Compound	Space group	Method	Magnetic moment [μB/formula unit]
orthorhombic V2RhPt5	Pbam	r²SCAN	1.91
tetragonal Pd7TlGe2	I4/mmm	r²SCAN	0.00